{"formula": "CdInPS", "sg": "Pmn2_1", "xc": "G0W0 with spin-orbit coupling", "calculated bandgap energy [eV]": 1.58}
{"formula": "K3ErY2Se6", "sg": "C2/m", "xc": "r2SCAN+rVV10", "electron density-of-states effective mass [m_0]": 1.4, "effective density of states at the conduction band edge at 300 K [per cm³]": 4.1e+19, "energy distance from the lowest conduction band to the next [eV]": 0.37, "m_h* [m_0]": 0.70, "valence band DOS mass [m_0]": 1.4, "valence-band effective DOS at 300 K [per cm³]": 4e+19}
{"formula": "ZrCoGe", "sg": "P4/nmm", "xc": "r²SCAN", "remark": "metallic, and in good metals electrons carry most of the heat", "K/μ": 1.86, "P-wave velocity V_P [km s⁻¹]": 5.39, "shear wave velocity [km s⁻¹]": 3.02, "average elastic wave velocity v_m [km s⁻¹]": 3.36, "Debye temperature (Θ_D) [K]": 397, "minimum phonon thermal conductivity [W/m-K]": 1.0}
{"formula": "NiRuCuSi", "sg": "F-43m", "case": "(110) surface", "xc": "r²SCAN", "remark": "on (110), O next to Cu and Ru, H to Cu, Ni and Ru", "r2SCAN final-state (FS) energy of H2O split into neighbouring adsorbates [eV]": -0.68}
{"formula": "Cs2NpO2Cl4", "sg": "C2/m", "xc": "r2SCAN+U", "formation energy relative to the convex hull [meV/atom]": 0.0, "D_calc [g/cc]": 4.22}
{"formula": "junction between InP and GaPSb (Sb content 68.75%), strained to InP (110)", "xc": "HSE06 + spin-orbit coupling", "valence band offset E_v(first layer) − E_v(second layer) [eV]": -0.911, "calculated band gap E_g of the first layer [eV]": 1.384, "calculated band gap E_g of the second layer [eV]": 0.833}
{"formula": "Fe3Zn", "sg": "Fm-3m", "xc": "r²SCAN", "D_calc [g/cc]": 7.96, "decomposition energy ΔE_d (compound minus competing phases) [meV/atom]": 55, "E_coh [eV atom⁻¹]": 3.82, "DOS(E_F) [per eV per atom]": 0.37}
{"formula": "LaRh4Zn8", "sg": "I4/mmm", "xc": "r²SCAN", "lightness in the CIE L*a*b* color space": 76, "a* (CIELAB colour)": 1, "b*": 0.00, "CIELAB chroma": 1}